Simulation summary

Na3GdBr6 in P21/c, #14 was studied in r2SCAN+rVV10, where its max. phonon frequency equals 222 cm-1, its frequency of the uppermost LO branch as q → 0 equals 222 cm-1, its average phonon frequency equals 104 cm-1, its θ_D (from mean phonon frequency) equals 199 K, its maximum phonon gap equals 0 cm-1 and its zero-point energy equals 19.3 meV atom⁻¹.
LiTiPtTl in F-43m, #216 was studied in DFT-PBEsol, where its wavenumber of the lowest-lying optical phonon at the Brillouin zone centre (negative if imaginary) equals 140.2 cm-1, its average ε_∞ equals 23.00, its long-wavelength refractive index n_∞ averaged over polarisation directions equals 4.795 and its optical birefringence (extraordinary minus ordinary) equals 0.000.
Experimentally, MgAl2O4 (Fd-3m) has a density of 3.6 g/cm³ (spinel, 298 K). normal spinel magnesium aluminum oxide was studied in r2SCAN0, where its theoretical min. direct gap equals 8.64 eV, its theoretical density equals 3.65 g/cm^3 and its energy relative to competing phases equals -40 meV atom⁻¹.
ScGeSbO6 in P42nm was studied in r2SCAN shifted to the HSE06 gap, where its ordinary index n_o at 589 nm (E ⊥ c) equals 1.96 and its refractive index at 589 nm for light polarized along c equals 2.06.
NH4CrCl3 in Cc, #9 was studied in DFT-HSE06, where its theoretical band gap equals 2.43 eV.
Hf2CrN in P-3m1, #164 was studied in DFT-PBEsol, where its theoretical band gap equals 0.00 eV.
Mo5N9 in P-6m2, #187 was studied in DFT-r2SCAN, where its theoretical density equals 7.54 g/cm^3, its cohesive energy E_c equals 5.50 eV per atom and its total density of states (TDOS) at E_F equals 0.09 per eV per atom.
Within DFT-r2SCAN, SrRhSi2 in Cmcm, #63 is found to have an unscreened Drude plasma energy of 4.48 eV, an unscreened plasma energy (minimum over polarisation directions) of 3.26 eV, an energy of the lowest plasmon mode of 14.91 eV, a localised surface plasmon Q factor (−ε_1/ε_2) for 633 nm light of 0.36, a percentage of solar radiation absorbed by an opaque slab of 47 % and a luminous transmittance T_lum for a 10 nm thin film of 48 %.